With hybrid DFT (HSE06), we obtain for Vac_{Si}–O_{i} in 4H-SiC (remark: v_Si–O_i can rearrange into a lower defect; shallow levels aren't counted) a highest stable charge of 1 e. With hybrid DFT (HSE06), we obtain for C_{O}–Si_{Zr} in monoclinic ZrO2 (remark: the host may rearrange around C_O–Si_Zr(+6); C_O–Si_Zr(+6) may not be converged; shallow levels aren't counted) a highest stable charge of 6 e. Calculations on C_{Si}–H_{i} in β-Si3N4 with hybrid DFT (HSE06) (remark: shallow levels aren't counted) yield a highest stable charge of 1 e and a lowest stable charge of -3 e. With hybrid DFT (HSE06), we obtain for Hf_{Si}–K_{i} in α-quartz SiO2 (P3_221) (remark: shallow levels aren't counted) a highest stable charge of 1 e. With hybrid DFT (HSE06), we obtain for Hf_{Y}–N_{O} in cubic Y2O3 (Ia-3) (remark: Hf_Y–N_O(+5) may not be converged; shallow levels aren't counted) a highest stable charge of 5 e. Calculations on Mg on Ga's site next to Si on As's site in zinc-blende GaAs (F-43m) with hybrid DFT (HSE06) (remark: shallow levels aren't counted) yield a highest stable charge of 0 e and a lowest stable charge of -2 e. Calculations on a vacancy of Ge next to a vacancy of Ge in zinc-blende SiGe (F-43m) (an ordered alloy) with hybrid DFT (HSE06) (remark: v_Ge–v_Ge(0) can rearrange into a lower defect; shallow levels aren't counted) yield a highest stable charge of 0 e. With hybrid DFT (HSE06), we obtain for Sr_{La}–Y_{La} in hexagonal La2O3 (P-3m1) (remark: the host may rearrange around Sr_La–Y_La(+1); shallow levels aren't counted) a highest stable charge of 1 e. Calculations on P on Si's site next to Y on Zr's site in ZrSiO4 (I41/amd) with hybrid DFT (HSE06) (remark: shallow levels aren't counted) yield a highest stable charge of 1 e and a lowest stable charge of -2 e. With hybrid DFT (HSE06), we obtain for C_{N}–O_{N} in 2H-AlN (remark: shallow levels aren't counted) a highest stable charge of 2 e and a lowest stable charge of -2 e. With hybrid DFT (HSE06), we obtain for B_{Si}–B_{Si} in diamond cubic Si (Fd-3m) (remark: shallow levels aren't counted) a highest stable charge of 0 e and a lowest stable charge of -2 e. With hybrid DFT (HSE06), we obtain for Ge vacancy in alpha-quartz GeO2 (P3121) (remark: v_Ge can rearrange into a lower defect; shallow levels aren't counted) a highest stable charge of 0 e. With hybrid DFT (HSE06), we obtain for B_{Si}–N_{O} in HfSiO4 (I4_1/amd) (remark: B_Si–N_O(+4) has rearranged away from the named sites; shallow levels aren't counted) a highest stable charge of 4 e. With hybrid DFT (HSE06), we obtain for O_{N}–H_{i} in wurtzite GaN (remark: shallow levels aren't counted) a highest stable charge of 2 e and a lowest stable charge of 0 e. Calculations on Al_{Hf}–La_{Zr} in ZrHfO4 (Pc) (ordered alloy phase) with hybrid DFT (HSE06) (remark: the host may rearrange around Al_Hf–La_Zr(+1); a lower state of Al_Hf–La_Zr(+1) may be missing; Al_Hf–La_Zr can rearrange into a lower defect; shallow levels aren't counted) yield a highest stable charge of 1 e. Calculations on a vacancy of O next to interstitial H in theta-Al2O3 (C2/m) with hybrid DFT (HSE06) (remark: shallow levels aren't counted) yield a highest stable charge of 3 e and a lowest stable charge of -1 e.